DFT results

We ran rMS-RPBEl on Sr2PtZn (Amm2) and found that its formation energy is -0.51 eV per atom.
When LaRhB (C2/m) is calculated with DFT (r2SCAN), the formation energy is -0.38 eV per atom.
We ran DFT (r2SCAN) on Ta5AgIn4 (P4/mmm) and found that its formation energy is 0.20 eV per atom.
We ran PET-OMAD-S (machine-learned potential) on In3Ga3SbAs5 (Pmm2) and found that its formation energy is -0.20 eV per atom.
When TiSiC2 (P-4m2) is calculated with SCAN, the formation energy is -0.17 eV per atom.
We ran r2SCAN+rVV10 on GeSi11C2 (R3m) and found that its formation energy is 0.26 eV per atom.
When Sc3Pt3Zn2 (P6_3/mcm) is calculated with DFT (r2SCAN), the formation energy is -1.00 eV per atom.
We ran r2SCAN+rVV10 on FeGeOTe (Pbcm) and found that its formation energy is -0.50 eV per atom.